## ordered Mg0.2Cd0.8S (space group #119)
PBEsol results
cell volume V: 486.5 Å³
number of atoms in the cell: 20
volume per atom: 24.33 Å³

## Al1 In2 N3 (space group #119)
r2SCAN results
volume of the conventional unit cell: 164.3 Å³
number of atoms in the cell: 12
volume per atom: 13.69 Å³

## Cs3 O4 V1 (space group #59)
r2SCAN results
cell volume V (Z = 2): 371.7 Å³
volume per atom: 23.23 Å³

## Sr3Al2P4 (space group C2/c)
r2SCAN results
conventional cell volume: 898.1 Å³
number of atoms in the cell: 36

## Gd3 K2 Rb1 S6 (space group #12)
HSE06 results
unit cell volume: 652.4 Å³
number of formula units Z: 2
volume per atom: 27.18 Å³

## ordered SnMoS3.5Se0.5 (space group #156)
LDA results
unit cell volume: 232.1 Å³
number of atoms in the cell: 12

## Al1 Lu1 Zn1 (space group #74)
PBEsol results
cell volume (Z = 4): 216.8 Å³

## TaNbC (space group Cm)
PBE results
unit cell volume: 84.42 Å³
number of formula units Z: 2

## Cd2 O7 Sb2 (space group #227)
MACE-MPA-0 (machine-learned potential) results
cell volume (88 atoms): 1133 Å³

## Au1 Sb1 (space group #225)
HSE06 results
volume of the conventional unit cell (8 atoms): 184.2 Å³

## Zr2ZnIn (space group Cmmm)
MS0 results
cell volume (8 atoms): 160.5 Å³

## Cu1 W1 (space group #129)
LAK results
volume of the unit cell (4 atoms): 57.78 Å³

## Cu4 Ga3 O8 Y1 (space group #12)
PBEsol results
unit cell volume: 382.6 Å³
number of formula units Z: 2
volume per atom: 11.96 Å³

## MoSi3C4 (space group P3m1)
r2SCAN results
unit cell volume: 87.75 Å³
number of atoms in the cell: 8

## Hf2 Pd9 Pt3 Sc2 (space group #12)
r2SCAN results
conventional cell volume (32 atoms): 505.5 Å³
volume per atom: 15.80 Å³

## Cl2 Na1 O4 Sb3 (space group #38)
r2SCAN results
conventional cell volume: 340.6 Å³
number of formula units Z: 2

## As1 Cd1 Li1 (space group #166)
rVV10 results
cell volume V (hexagonal axes): 404.5 Å³
number of formula units Z: 6

## Fe2 Mo1 O9 Sr3 (space group #14)
r²SCAN+U results
unit-cell volume (Z = 2): 368.1 Å³

## Ag1 Cu4 In3 (space group #156)
PBEsol results
conventional cell volume (8 atoms): 133.7 Å³
volume per atom: 16.72 Å³

## Cr1 Nb1 O7 Y1 (space group #14)
r²SCAN+rVV10 results
unit cell volume: 570.4 Å³
number of formula units Z: 4
volume per atom: 14.26 Å³

## In2SeS (space group P63mc)
PET-MAD-S 1.6+D3(BJ) (machine-learned potential) results
volume of the conventional unit cell (8 atoms): 222.7 Å³

## CdHgZn2Se4 (space group I-4)
GAM results
conventional cell volume: 451.8 Å³
number of atoms in the cell: 16

## O4 Sc1 Ta1 (space group #30)
r2SCAN results
conventional cell volume: 140.7 Å³
number of formula units Z: 2
volume per atom: 11.73 Å³

## Ba2TiPbO6 (space group P4/mmm)
PBE results
unit cell volume: 146.8 Å³
number of formula units Z: 1